Q: What does r2SCAN give for a pair made of Al substituting for Si and Ti substituting for Hf in hafnon (HfSiO4)?
A: The transition level above valence band (0/-1) is 0.13 eV, the transition level above valence band (-1/-2) is 3.94 eV and the transition level above valence band (-2/-3) is 5.95 eV.

Task: estimate the a photodiode's simulation (drift-diffusion, with HSE06's gap and AMSET on r2SCAN's bands) result for Ga3AlO6 (#8).
Answer: saturation current density 2462.1 A/cm² and quantum efficiency at 193 nm 100 %